Compound; Symmetry; Case; Method; Remark; Result; experiment
CrVO4-type InPO4; Cmcm; Nd on In's site; r2SCAN with HSE06 band edges; -; "zero phonon line (electron capture at charge +1) 3.61 eV; relaxation energy (electron capture at charge +1) 1.54 eV; mean phonon energy (electron capture at charge +1) 83 meV; classical barrier to nonradiative capture (electron capture at charge +1) 0.70 eV; emission peak if radiative (electron capture at charge +1) 2.07 eV; emission width at 300 K (electron capture at charge +1) 0.87 eV"; -
γ′-TiNi3; -; -; HSE; -; lowest optical phonon at the zone centre (negative if imaginary) 185.7 cm⁻¹; -
C6H18Cl4CoN2; P-1; -; r2SCAN+rVV10; -; "distance to the next valence band of its spin 0.00 eV; distance to the valence top of the other spin 0.84 eV"; -
Bi2Ga2Al2O9; Pbam; -; r²SCAN; -; "bulk over shear modulus 1.66; longitudinal sound speed 5.46 km/s; transverse sound speed 3.16 km/s; mean sound speed 3.51 km/s; Debye temperature 449 K; minimum lattice thermal conductivity 1.2 W/(m K)"; -
Ga2 Se1 Te2; Cc; -; r2SCAN and r2SCAN+rVV10; signs depend on the cell's orientation; "electrons' part of the Pockels coefficient (r33) 6.15 pm/V; electrons' part of the Pockels coefficient (r13) -1.52 pm/V; electrons' part of the Pockels coefficient (r11) 0.96 pm/V; electrons' part of the Pockels coefficient (r51) -1.40 pm/V; electrons' part of the Pockels coefficient (r23) -1.05 pm/V; electrons' part of the Pockels coefficient (r42) -1.01 pm/V"; -
alpha-PbO2-type tin dioxide (023); Pbcn; SnO2 termination above SnO2, from the bulk band edges; HSE; -; surface electron affinity 5.29 eV; SnO2 (P42/mnm): surface electron affinity = 4.9 eV
KYP4O12; P21; -; r²SCAN; -; "powder d 0.20 pm/V; largest d with pump and harmonic polarised alike 0.30 pm/V; Miller ratio 0.051 pm/V"; -
AlN(10-10)/PbTe(100); -; -; r2SCAN+rVV10 with HSE06 band edges; -; "valence offset (film less substrate) -1.97 eV; conduction offset (film less substrate) 3.29 eV"; -
Os1 Ti3; Immm; -; GGA-PBEsol; -; lowest optical phonon at the zone centre (negative if imaginary) 152.4 cm⁻¹; -
Mo4 N3; P6_3/mmc; double counting: following, bands: r2scan, kelvin: 600; r2SCAN+DMFT at 600 K; -; magnetic ions' share of the states at the poorer edge of the gap by DMFT, taken as 0 if there is no gap or a wide band sets it 0.00 %; -
Nb2 O15 P4; P2_1; interstitial lithium atom; r2SCAN with HSE06 band edges; -; "zero phonon line (hole capture at charge 0) 4.39 eV; relaxation energy (hole capture at charge 0) 0.50 eV; mean phonon energy (hole capture at charge 0) 108 meV; lower bound on the Huang Rhys factor (hole capture at charge 0) 4.6; classical barrier to nonradiative capture (hole capture at charge 0) 7.51 eV; emission peak if radiative (hole capture at charge 0) 3.88 eV"; -
Nd1 P1 S1; Pnma; sulfur vacancy, site 4c at 0.48 0.25 0.69; DD-RSH-CAM; 4f levels left out; "transition level above valence band (+2/+1) 0.72 eV; transition level below conduction band (+2/+1) 0.06 eV; transition level above valence band (+1/0) 0.76 eV; transition level below conduction band (+1/0) 0.02 eV"; -